According to r²SCAN, Ca1 O6 Te1 Ti1 (10-1) [P2<sub>1</sub>/c, no. 14] has a surface ionization energy of 7.3 eV.